Simulation summary

Q: What does GFN1-xTB (tight binding) give for Si₂SnGe (Pmm2)?
A: The unit-cell volume is 98.68 Å³, the number of formula units Z is 1 and the volume per atom is 24.67 Å³.

Task: estimate the PET-OMat-S (machine-learned potential) result for ScBi₂FeO₆ (R3) (remark: not the ground state).
Answer: unit-cell volume (hexagonal axes) 404.0 Å³ and number of atoms in the cell 30

Q: What does DFT (PBEsol) give for Hf₂NbB₆ (P6/mmm)?
A: The unit-cell volume is 85.78 Å³ and the number of atoms in the cell is 9.

Task: estimate the SevenNet-0 (machine-learned potential) result for Hf₆GaP₂ (P-62m).
Answer: unit-cell volume (9 atoms) 168.1 Å³

Q: What does PET-OMAD-S (machine-learned potential) give for CaMgGe (P6₃mc)?
A: The unit-cell volume is 136.1 Å³ and the number of formula units Z is 2.

Q: What does rigid-ion Morse (force field) give for BaSr₂O₃ (P-3m1)?
A: The unit-cell volume (Z = 1) is 109.1 Å³.

Task: estimate the DFT (PBE) result for beryllium aluminium oxide (BeAl₂O₄) (Pnma).
Answer: unit-cell volume (28 atoms) 234.5 Å³ and volume per atom 8.373 Å³

Task: estimate the r2SCAN meta-GGA result for MgCd₃S₄ (Pm-3m).
Answer: unit-cell volume 158.3 Å³ and number of atoms in the cell 8

Task: estimate the DFT (PBEsol) result for mercury(II) sulfide (HgS) (Pm-3m).
Answer: unit-cell volume (Z = 1) 38.98 Å³

Q: What does r2SCAN meta-GGA give for TaV₄P₅ (P-6m2)?
A: The unit-cell volume (Z = 1) is 138.2 Å³.

Q: What does SevenNet-0 (machine-learned potential) give for Ta₄WC₂N₃ (P3m1)?
A: The unit-cell volume is 110.9 Å³, the number of formula units Z is 1 and the volume per atom is 11.09 Å³.

Q: What does r2SCAN meta-GGA give for ScZrIn₆ (P4/mmm)?
A: The unit-cell volume (8 atoms) is 179.8 Å³ and the volume per atom is 22.48 Å³.

Q: What does r2SCAN meta-GGA give for MnGa2Se4 (I-42m)?
A: The unit-cell volume (14 atoms) is 349.3 Å³ and the volume per atom is 24.95 Å³.

Q: What does r2SCAN meta-GGA give for HfWO₅ (I4mm)?
A: The unit-cell volume (14 atoms) is 268.4 Å³ and the volume per atom is 19.17 Å³.

Task: estimate the DFT (PBEsol) result for Rh2Au4In7Sn (Pm).
Answer: unit-cell volume (14 atoms) 303.8 Å³ and volume per atom 21.70 Å³

Task: estimate the MACE-MPA-0 (machine-learned potential) result for Pb₃Zn₄S₅Se₂ (R3m).
Answer: unit-cell volume (hexagonal axes) 1111 Å³ and number of atoms in the cell 42